First-principles data

DFT (r2SCAN) predicts that Mg<sub>3</sub>CrRh<sub>4</sub> (P4/mmm) has an energy above the ground-state hull of 6 meV per atom, an atomisation energy per atom of 4.21 eV per atom, a DOS at the Fermi level of 0.43 per eV per atom, a band-structure Sommerfeld coefficient γ<sub>band</sub> of 8.08 mJ/(mol K²) and a D<sub>calc</sub> of 7.76 g/cm^3.

DFT (r2SCAN) predicts that ScHfCuZn (F-43m) has an energy above the ground-state hull of 88 meV per atom, an atomisation energy per atom of 4.14 eV per atom, a DOS at the Fermi level of 0.89 per eV per atom, a band-structure Sommerfeld coefficient γ<sub>band</sub> of 8.40 mJ/(mol K²), a D<sub>calc</sub> of 8.39 g/cm^3 and a formation energy E<sub>f</sub> calculated with spin–orbit coupling (SOC) of -0.203 eV per atom.

DFT (r2SCAN) gives Ir<sub>5</sub>In<sub>6</sub> (Immm) an energy above the ground-state hull of 41 meV per atom, an atomisation energy per atom of 4.74 eV per atom, a DOS at the Fermi level of 0.33 per eV per atom, a band-structure Sommerfeld coefficient γ<sub>band</sub> of 8.5 mJ/(mol K²), a D<sub>calc</sub> of 13.93 g/cm^3 and a formation energy E<sub>f</sub> calculated with spin–orbit coupling (SOC) of -0.166 eV per atom.

PBEsol+DMFT gives MnCo<sub>3</sub> (P6<sub>3</sub>/mmc) a Sommerfeld coefficient of 36.936 mJ/(mol K²).

DFT (r2SCAN) gives Ca<sub>5</sub>Cu<sub>2</sub>In (I4/mcm) an energy above the ground-state hull of 6 meV per atom, an atomisation energy per atom of 2.82 eV per atom, a DOS at the Fermi level of 0.55 per eV per atom, a band-structure Sommerfeld coefficient γ<sub>band</sub> of 10.24 mJ/(mol K²) and a D<sub>calc</sub> of 3.20 g/cm^3.

In the lab, CaO (Fm-3m) shows a linear thermal expansion coefficient of 13.12 10⁻⁶/K (298 to 1273 K), a Grüneisen parameter of 1.35 (300 K) and a heat capacity of 42.8 J/(mol K). In the lab, CaO (NaCl type, Fm-3m) shows a linear thermal expansion coefficient of 13.6 10⁻⁶/K (mean coefficient on heating, labelled alpha-1000). In the lab, CaO (cubic, Fm-3m) shows a linear thermal expansion coefficient of 13.8 10⁻⁶/K (293 to 1273 K). DFT-PBEsol predicts that CaO (P6<sub>3</sub>/mmc) has a wavenumber of the lowest-lying optical phonon at the Brillouin zone centre (negative if imaginary) of 200.4 cm^-1, a mean linear expansion coefficient α at 300 K of 9.346 ppm/°C, a linear thermal expansion coefficient perpendicular to the c axis at 300 K of 7.771 ppm/°C, a linear expansion coefficient α<sub>∥c</sub> at 300 K of 12.49 ppm/°C, a Grüneisen γ(300 K) of 1.217 and a constant-pressure heat capacity at 300 K of 42.08 J/(mol K).

DFT (r2SCAN) predicts that Sc<sub>3</sub>RuAu<sub>2</sub> (P4/mmm) has an energy above the ground-state hull of 5 meV per atom, an atomisation energy per atom of 5.02 eV per atom, a DOS at the Fermi level of 0.56 per eV per atom, a band-structure Sommerfeld coefficient γ<sub>band</sub> of 7.92 mJ/(mol K²), a D<sub>calc</sub> of 9.53 g/cm^3 and a formation energy E<sub>f</sub> calculated with spin–orbit coupling (SOC) of -0.837 eV per atom.

r2SCAN+rVV10 gives HgCd4Te5 (R3m) a vibrational entropy S<sub>vib</sub> at T = 50 K of 122 J/(mol K), a vibrational entropy S<sub>vib</sub> at T = 100 K of 243 J/(mol K), a vibrational entropy S<sub>vib</sub> at T = 200 K of 399 J/(mol K), a vibrational entropy S<sub>vib</sub> at T = 298 K of 495 J/(mol K), a vibrational entropy S<sub>vib</sub> at T = 600 K of 667 J/(mol K) and a vibrational entropy S<sub>vib</sub> at T = 1000 K of 794 J/(mol K).

DFT (r2SCAN) gives Fe<sub>5</sub>Pd<sub>6</sub>Au (Immm) an energy above the ground-state hull of 17 meV per atom, an atomisation energy per atom of 4.40 eV per atom, a DOS at the Fermi level of 0.55 per eV per atom, a band-structure Sommerfeld coefficient γ<sub>band</sub> of 15.5 mJ/(mol K²), a D<sub>calc</sub> of 10.88 g/cm^3 and a formation energy E<sub>f</sub> calculated with spin–orbit coupling (SOC) of -0.121 eV per atom.

DFT (r2SCAN) gives Sr<sub>2</sub>RhIrZn<sub>6</sub> (R-3m) an energy above the ground-state hull of 0.0 meV per atom, an atomisation energy per atom of 2.88 eV per atom, a DOS at the Fermi level of 0.31 per eV per atom, a band-structure Sommerfeld coefficient γ<sub>band</sub> of 7.2 mJ/(mol K²), a D<sub>calc</sub> of 6.73 g/cm^3 and a formation energy E<sub>f</sub> calculated with spin–orbit coupling (SOC) of -0.375 eV per atom.

PBEsol+DMFT predicts that ZnCu4NiSe8 (R3m) has a Sommerfeld coefficient of 27.72 mJ/(mol K²).

DFT (r2SCAN) predicts that Ba<sub>2</sub>Sr<sub>6</sub>PdAu (Fm-3m) has an energy above the ground-state hull of 13 meV per atom, an atomisation energy per atom of 2.55 eV per atom, a DOS at the Fermi level of 0.66 per eV per atom, a band-structure Sommerfeld coefficient γ<sub>band</sub> of 15.4 mJ/(mol K²), a D<sub>calc</sub> of 3.84 g/cm^3 and a formation energy E<sub>f</sub> calculated with spin–orbit coupling (SOC) of -0.316 eV per atom.